Computed values

Within r²SCAN+rVV10, ZnZrCl6 [P-31c] is found to have a net magnetic moment of 0.00 μB/formula unit.
NiSiTe [Pbca, no. 61] was studied in DFT (r2SCAN), where its net magnetic moment equals 0.00 μB/formula unit.
Within DFT-PBE, Co₂Pd₂Au [C2/m, no. 12] is found to have a net magnetic moment of 4.28 μB/formula unit.
Within DFT (r2SCAN), RbNa₄Ag₃F₁₂ [Im3̄, no. 204] is found to have a net magnetic moment of 2.0 μB/formula unit.
TlVF₆ [R3̄m, no. 166] was studied in DFT (r2SCAN), where its net magnetic moment equals 0.00 μB/formula unit.
Within DFT (r2SCAN), Zr₃₀PtSn₁₈Si₅ [R3̄m, no. 166] is found to have a net magnetic moment of 0.00 μB/formula unit.
Zr2W3Al [P63/mmc] was studied in DFT (r2SCAN), where its net magnetic moment equals 0.00 μB/formula unit.
Within DFT (r2SCAN), Ag₂MgGeSe₄ [I4̄, no. 82] is found to have a net magnetic moment of 0.00 μB/formula unit.
Cr₂Ga₂Se₅ [P3̄m1, no. 164] was studied in r²SCAN+rVV10 (remark: another spin order may be lower), where its net magnetic moment equals 7.92 μB/formula unit.
Within r²SCAN+rVV10, Y₃AuO [Cmcm, no. 63] is found to have a net magnetic moment of 0.00 μB/formula unit.
Within DFT (r2SCAN), LiMnPO [Pmma, no. 51] is found to have a net magnetic moment of 0.00 μB/formula unit.
Ag₃₂Zr₈TeSe₃₁ [Cm, no. 8] was studied in HSEsol, where its net magnetic moment equals 0.00 μB/formula unit.
double perovskite Sr₂ZnMoO₆ [I4/m, no. 87] was studied in DFT (r2SCAN), where its net magnetic moment equals 0.00 μB/formula unit.
HfTaSi [I4/mmm, no. 139] was studied in r²SCAN+rVV10, where its net magnetic moment equals 0.00 μB/formula unit.
Within hybrid DFT (HSE06), NdH2O2Cl [P21/m] (remark: other calculations of this phase find no net moment) is found to have a net magnetic moment of 3.0 μB/formula unit.
Y₂Hf₃ [Cmcm, no. 63] was studied in DFT (r2SCAN), where its net magnetic moment equals 0.00 μB/formula unit.
TiAsTe [Immm, no. 71] was studied in r²SCAN+rVV10, where its net magnetic moment equals 0.00 μB/formula unit.
BSCl [P2₁/c, no. 14] was studied in r²SCAN+rVV10, where its net magnetic moment equals 0.00 μB/formula unit.
Mg₃Cd₅Sb₈ [P1, no. 1] was studied in r²SCAN+rVV10, where its net magnetic moment equals 0.00 μB/formula unit.
Ag₂Sb₂MnSe₆ [C2/m, no. 12] was studied in hybrid DFT (HSE06) (remark: another spin order may be lower), where its net magnetic moment equals 4.72 μB/formula unit.
Zr₆OsAs₂ [P6̄2m, no. 189] was studied in DFT (r2SCAN), where its net magnetic moment equals 0.00 μB/formula unit.
Within r²SCAN+U, Co2Mn3Cr3O16 [Cm] is found to have a net magnetic moment of 13.00 μB/formula unit.
Within r²SCAN+rVV10, InOF [Pmmn, no. 59] is found to have a net magnetic moment of 0.00 μB/formula unit.
Within DFT (r2SCAN), TiOF₂ [P3₁21, no. 152] is found to have a net magnetic moment of 0.00 μB/formula unit.
Within PBE0, MgMn(HF₂)₂F₂ [P4/mnc, no. 128] is found to have a net magnetic moment of 0.00 μB/formula unit.
Within r²SCAN+rVV10, WSi4ON6 [P-6m2] is found to have a net magnetic moment of 0.00 μB/formula unit.
Rh₈Zn₅Te₅ [I4/m, no. 87] was studied in DFT (r2SCAN), where its net magnetic moment equals 0.00 μB/formula unit.
Zr2NiGe2PS [P4/nmm] was studied in DFT (r2SCAN), where its net magnetic moment equals 0.00 μB/formula unit.
MgV₆O₁₅ [Cm, no. 8] was studied in r²SCAN+U, where its net magnetic moment equals 2.00 μB/formula unit.
URh₂Si₂ [I4/mmm, no. 139] was studied in DFT-PBE, where its net magnetic moment equals 0.00 μB/formula unit.
Lu₂RuZn [Fm3̄m, no. 225] was studied in DFT (r2SCAN), where its net magnetic moment equals 0.00 μB/formula unit.
BaNiPuSe₃ [Cmcm, no. 63] was studied in r²SCAN+rVV10, where its net magnetic moment equals 4.00 μB/formula unit.